Crystal & Space group & Theory & Largest ω$_{LO}$ among the polar modes [cm-1] \\
\hline
Ba2PdH4 & Pnma & r2SCAN & 1333 \\
KB21H18 & C2 & r2SCAN & 2755 \\
Ba2LaWO6 & C2/m & r2SCAN+U and HSE06 & 709 \\
CsBi$_{2}$Br$_{7}$ & P$\bar{1}$ & r2SCAN and r2SCAN+rVV10 & 202 \\